We ran GGA-PBEsol on orthorhombic Ba₃SiI₂ in No. 70 and found that its unit cell volume (Z = 16) is 4023 Å³ and its volume per atom is 41.90 Å³.
We ran GGA-PBEsol on BaGa2O4 in Ama2 and found that its volume of the conventional unit cell is 436.9 Å³ and its number of formula units Z is 4.
We ran r2SCAN+rVV10 on monoclinic SrPt₂As₂ in No. 14 and found that its unit cell volume (20 atoms) is 394.8 Å³.
When GdAlO3 perovskite in Pnma is calculated with HSE06 hybrid DFT, the unit cell volume (20 atoms) is 207.0 Å³.
We ran r2SCAN+SOC on trigonal VWP₂ in No. 164 and found that its unit-cell volume (Z = 1) is 55.19 Å³ and its volume per atom is 13.80 Å³.
When triclinic Cu₂ZnSnSeS₃ in No. 1 is calculated with PET-OMAD-S+D3(BJ) (machine-learned potential), the unit cell volume is 156.0 Å³ and the number of formula units Z is 1.
When MnAuTe2 in P21/m is calculated with r2SCAN+rVV10, the unit cell volume (Z = 2) is 223.4 Å³ and the volume per atom is 27.93 Å³.
When TaNbC2 in P-6m2 is calculated with PET-OMat-S (machine-learned potential), the volume of the unit cell (4 atoms) is 53.23 Å³ and the volume per atom is 13.31 Å³.
We ran r2SCAN meta-GGA on Mg3Sn2 in R-3c and found that its volume of the conventional unit cell (hexagonal axes, Z = 6) is 753.0 Å³ and its volume per atom is 25.10 Å³.
When Sr2GaTe4 in P21/m is calculated with PET-OMAD-S (machine-learned potential), the unit-cell volume is 451.4 Å³, the number of atoms in the cell is 14 and the volume per atom is 32.25 Å³.
We ran r2SCAN+U on Ni2Cr2Ge2O9 in P-3c1 and found that its cell volume (30 atoms) is 290.4 Å³.
We ran GGA-PBE on γ-elemental gallium and found that its conventional cell volume (40 atoms) is 769.2 Å³.